{"compound": "Li5Au5Zn6Al4", "space_group": "I4", "method": "DFT (r2SCAN)", "volume of the conventional unit cell (40 atoms) [Å³]": 584.8, "volume per atom [Å³]": 14.62}